First-principles data

WVO4 [P-6m2]; PBE+D3(BJ); unit cell volume 66.15 Å³; number of atoms in the cell 6; volume per atom 11.02 Å³
tetragonal Ta3Mo2Rh [P4/mmm, tetragonal]; MACE-MPA-0 (machine-learned potential); volume of the conventional unit cell 100.0 Å³; number of formula units Z 1